First-principles data

| Crystal | Symmetry | Theory | Result |
|---|---|---|---|
| La4CuMn3O12 | P-1 | DFT (r2SCAN) | volume of the unit cell (20 atoms) 236.4 Å³ |
| K2SrCdBiSb | I212121 | DFT (r2SCAN) | volume of the unit cell (Z = 4) 908.8 Å³ |
| Y3Cu4Si2Ge2 | Cm | DFT (r2SCAN) | volume of the unit cell (22 atoms) 376.7 Å³ |
| Sc3IrO6 | R-3 | DFT (r2SCAN) | volume of the unit cell (hexagonal axes) 703.2 Å³; number of formula units Z 6 |
| InGaAlP3 | Cc | DFT-PBE | volume of the unit cell (Z = 4) 540.9 Å³; volume per atom 22.54 Å³ |
| CsLiBaF4 | Cmcm | DFT (r2SCAN) | volume of the unit cell 475.4 Å³; number of atoms in the cell 28 |
| Cd3Hg2S5 | Imm2 | Stillinger-Weber (force field) | volume of the unit cell (20 atoms) 499.1 Å³ |
| 8H-ZnS | - | PET-OMAD-S (machine-learned potential) | volume of the unit cell 307.6 Å³; number of atoms in the cell 16 |
| Ba3AlO4F | I4/mcm | DFT-PBEsol | volume of the unit cell 592.8 Å³; number of atoms in the cell 36; volume per atom 16.47 Å³ |
| K4GaBr5 | I4 | WC | volume of the unit cell 687.7 Å³; number of formula units Z 2 |
| BaNb2O6 | P-31m | MACE-MPA-0 (machine-learned potential) | volume of the unit cell 147.1 Å³; number of atoms in the cell 9 |
| L12 CrNi3 | - | DFT-PBEsol | volume of the unit cell (Z = 1) 42.74 Å³ |
| Y3BiO4Se2 | Amm2 | SG4 | volume of the unit cell 346.0 Å³; number of atoms in the cell 20; volume per atom 17.30 Å³ |
| Y4AgSe3 | Cmmm | DFT (r2SCAN) | volume of the unit cell 393.3 Å³; number of atoms in the cell 16 |
| LaDyRu2Si2 | P4/nmm | DFT (r2SCAN) | volume of the unit cell 245.8 Å³; number of formula units Z 2 |
| Li6AsBi | P-6m2 | DFT (r2SCAN) | volume of the unit cell 146.7 Å³; number of atoms in the cell 8 |
| WGeSi | I4mm | DFT-PBE | volume of the unit cell (6 atoms) 87.34 Å³ |
| γ-GaSe | - | PET-OMat-S+D3(BJ) (machine-learned potential) | volume of the unit cell (hexagonal axes, 12 atoms) 293.7 Å³ |
| AuInTe2 | I-42d | vdW-DF2 | volume of the unit cell 610.5 Å³; number of formula units Z 4 |
| Mo2B | I4/m | DFT (r2SCAN) | volume of the unit cell (12 atoms) 146.4 Å³ |
| Ba2Ge3 | Cmcm | DFT (r2SCAN) | volume of the unit cell 601.0 Å³; number of formula units Z 4; volume per atom 30.05 Å³ |
| CaAu2Ga | P63/mmc | DFT (r2SCAN) | volume of the unit cell (8 atoms) 164.4 Å³ |
| LaAlO3 | I4/mcm | DFT-PBEsol | volume of the unit cell 215.6 Å³; number of atoms in the cell 20 |
| MgGeTe2 | R-3m | r²SCAN+rVV10 | volume of the unit cell (hexagonal axes, Z = 3) 317.5 Å³ |
| Y2Cu2Zn | Immm | DFT-PBEsol | volume of the unit cell 189.5 Å³; number of atoms in the cell 10 |
| ZnRhTe | F-43m | vdW-DF2 | volume of the unit cell (Z = 4) 266.1 Å³ |
| ScTiCu4Ga2 | P4/mmm | PET-OMat-S (machine-learned potential) | volume of the unit cell 118.9 Å³; number of atoms in the cell 8 |
| ErSi2 | P6/mmm | hybrid DFT (HSE06) | volume of the unit cell (3 atoms) 55.38 Å³ |
| NaCaBi | F-43m | HSEsol | volume of the unit cell (Z = 4) 410.3 Å³ |
| AcAl11SiO17N2 | Cmc21 | DFT (r2SCAN) | volume of the unit cell (Z = 4) 1192 Å³ |
| InGa2Al2As5 | Cm | DFT (r2SCAN) | volume of the unit cell 390.0 Å³; number of formula units Z 2 |
| α-Zn3P2 | - | HSEsol | volume of the unit cell 722.4 Å³; number of formula units Z 8; volume per atom 18.06 Å³ |